DFT results

LiTl(110) surface in Pm-3m, 7.2 Å film by hybrid DFT (HSE06) => theoretical VBM–CBM gap 0.00 eV
CdAs2 in I4_122 by B1WC => theoretical VBM–CBM gap 0.99 eV; vs experiment: band gap = 1.0 eV (298 K)
B2SO6 in P2_1/c by hybrid DFT (HSE06) => theoretical VBM–CBM gap 8.75 eV
NiCu6Ga in I4/mmm by DFT (r2SCAN) => theoretical VBM–CBM gap 0.00 eV
HfRuI6 in P-31m by HSE06+D3 => theoretical VBM–CBM gap 2.38 eV
CsGdCdSe3 in Cmcm, on the r2SCAN+rVV10 structure by LC-ωPBE => theoretical VBM–CBM gap 7.75 eV; vs experiment: band gap = 2.6 eV (single crystal, (010) face)
Rb2CdThS4 in P2/m by hybrid DFT (HSE06) => theoretical VBM–CBM gap 2.86 eV
Cs2TlInBr6 in P2_1/c by hybrid DFT (HSE06) => theoretical VBM–CBM gap 2.59 eV
CsScS2 in C2/c by hybrid DFT (HSE06) => theoretical VBM–CBM gap 3.82 eV
Ta2Co in I4/mcm, +3% uniaxial strain along [110] by mTASK => theoretical VBM–CBM gap 0.00 eV; vs experiment: unstrained Ta2Co (C16, I4/mcm): band gap = 0 eV (a metal, no gap)
SrO2 in Pnma, at 10 GPa by DD-r2SCANH => theoretical VBM–CBM gap 7.49 eV
YTeF in P4/nmm by hybrid DFT (HSE06) => theoretical VBM–CBM gap 1.70 eV
HgGa2Cl8 in C2/m by r2SCAN+rVV10 => theoretical VBM–CBM gap 3.12 eV
Sr2Ag2In(101) surface in P4/mbm, 9.4 Å film by hybrid DFT (HSE06) => theoretical VBM–CBM gap 0.00 eV
Mo4NiGaS8 in F-43m, on the lattice of Cr4NiGaS8 by DFT (r2SCAN) => theoretical VBM–CBM gap 0.00 eV
BeO in F-43m by GW (G0W0 from r2SCAN) => theoretical VBM–CBM gap 10.19 eV; vs experiment: BeO (wurtzite, P63mc): band gap = 10.63 eV (77 K, direct)
Sc5Zr5Ga6 in Amm2 by DFT (r2SCAN) => theoretical VBM–CBM gap 0.00 eV
Sn5Se4 in P2_1/c by hybrid DFT (HSE06) => theoretical VBM–CBM gap 0.35 eV
BaHI in P4/nmm by hybrid DFT (HSE06) => theoretical VBM–CBM gap 3.58 eV
LiZnBO3 in Cc by hybrid DFT (HSE06) => theoretical VBM–CBM gap 5.60 eV
ScPt in Cmcm by rev-vdW-DF2 => theoretical VBM–CBM gap 0.00 eV; vs experiment: ScPt (CsCl type, Pm-3m): band gap = 0 eV (a metal, no gap)
Os2TiSi in Fm-3m by DFT (r2SCAN) => theoretical VBM–CBM gap 0.00 eV
Ge3Te4 in R3m by hybrid DFT (HSE06) => theoretical VBM–CBM gap 0.00 eV
Cs4Pm3HoS8 in R-3m by hybrid DFT (HSE06) (remark: 4f levels left out) => theoretical VBM–CBM gap 2.97 eV